First-principles data

Q: What does SevenNet-l3i5 (machine-learned potential) give for Fe2CoNi8 (space group C2/m, No. 12)?
A: The volume of the unit cell is 239.3 Å³ and the number of atoms in the cell is 22.

Task: estimate the LDA result for Hf2Ge (space group I4/mcm).
Answer: volume of the unit cell 219.8 Å³ and number of atoms in the cell 12